Compound, Space group, Method, Result
monoclinic ZrTiO₄, C2/m, DFT-PBEsol, conventional cell volume 305.5 Å³; number of atoms in the cell 24; volume per atom 12.73 Å³
orthorhombic SrPbO₃, Imma, LAK, conventional cell volume 306.8 Å³; number of atoms in the cell 20
monoclinic ZnAl, Cm, PET-MAD-S 1.6 (machine-learned potential), conventional cell volume 183.6 Å³; number of formula units Z 6
hexagonal Ti₄ZnInN₂, P-6m2, DFT-r2SCAN, conventional cell volume (8 atoms) 109.2 Å³
hexagonal close-packed Na, -, RPBE+D3, conventional cell volume (2 atoms) 76.47 Å³
orthorhombic TaW₂MoTe₈, Pmm2, rev-vdW-DF2, conventional cell volume (Z = 1) 307.9 Å³
cubic Li₃CrS₄, P-43m, DFT-r2SCAN, conventional cell volume 204.9 Å³; number of formula units Z 1; volume per atom 25.61 Å³
rhombohedral LuSF, R-3m, DFT-r2SCAN, "conventional cell volume (hexagonal axes, 18 atoms) 329.2 Å³; volume per atom 18.29 Å³"
tetragonal TaNbCo₆Al₄, I4/mmm, r2SCAN+rVV10, conventional cell volume 288.8 Å³; number of atoms in the cell 24; volume per atom 12.03 Å³
rhombohedral Ag₈In₃Sn, R3m, DFT-PBEsol, conventional cell volume (hexagonal axes) 700.7 Å³; number of atoms in the cell 36
HfPdAgGa, F-43m, MACE-MPA-0 (machine-learned potential), conventional cell volume (Z = 4) 275.3 Å³
Cr7Ge, Pm-3, DFT-PBEsol, conventional cell volume (8 atoms) 91.98 Å³
cubic KRbNaBiF₆, F-43m, DFT-PBEsol, conventional cell volume (Z = 4) 721.4 Å³
hexagonal BaCuSb, P-6m2, CAM-B3LYP, conventional cell volume 90.18 Å³; number of formula units Z 1; volume per atom 30.06 Å³
orthorhombic CoNiGe₂, Pmc2₁, PET-OMat-S (machine-learned potential), conventional cell volume (8 atoms) 107.5 Å³
orthorhombic TiVSi₄, Amm2, MACE-MPA-0 (machine-learned potential), conventional cell volume 161.9 Å³; number of atoms in the cell 12; volume per atom 13.49 Å³
hexagonal WOSe, P-6m2, optB88-vdW, conventional cell volume 95.44 Å³; number of formula units Z 2; volume per atom 15.91 Å³
tetragonal Pd₄Ag₄Au, I4/mmm, DFT-r2SCAN, conventional cell volume (18 atoms) 290.9 Å³
alpha-ZrPt, -, DFT-PBE, conventional cell volume (8 atoms) 154.9 Å³; volume per atom 19.36 Å³
hexagonal Y₃Rh₂NiIn₃, P-62m, DFT-PBEsol, conventional cell volume 180.6 Å³; number of formula units Z 1
tetragonal TiCrRu₂Ir₄, P4/mmm, DFT-r2SCAN, conventional cell volume (Z = 1) 110.3 Å³; volume per atom 13.79 Å³
cubic PoS₂, Fm-3m, DFT-r2SCAN, conventional cell volume (Z = 4) 293.5 Å³
monoclinic Al₃GaN₂AsP, Cm, DFT-PBEsol, conventional cell volume (16 atoms) 245.6 Å³
tetragonal Zr₂FeZn, P4/mmm, PET-OMat-S (machine-learned potential), conventional cell volume (4 atoms) 69.53 Å³
rhombohedral Sc₂Co₃Ni, R-3m, DFT-r2SCAN, conventional cell volume (hexagonal axes) 246.1 Å³; number of atoms in the cell 18
rhombohedral BiSbTe₃, R3m, SevenNet-l3i5+D3(BJ) (machine-learned potential), conventional cell volume (hexagonal axes) 486.9 Å³; number of atoms in the cell 15
tetragonal Ba₈Nb₈C₇N₈, P-4m2, DFT-r2SCAN, conventional cell volume (Z = 1) 562.6 Å³; volume per atom 18.15 Å³
monoclinic ScInN₂, P2/m, DFT (LDA), conventional cell volume 139.3 Å³; number of formula units Z 3; volume per atom 11.61 Å³
monoclinic GaAlN₂, Cm, DFT-PBEsol, conventional cell volume 174.6 Å³; number of atoms in the cell 16
tetragonal Ti₂MoPd, P4/mmm, N12, conventional cell volume (Z = 1) 61.55 Å³
rhombohedral LaInSeTe, R3m, MACE-MPA-0 (machine-learned potential), conventional cell volume (hexagonal axes) 423.5 Å³; number of formula units Z 3
hexagonal W₃Re₂C₂N, P-6m2, DFT-PBEsol, conventional cell volume 90.64 Å³; number of formula units Z 1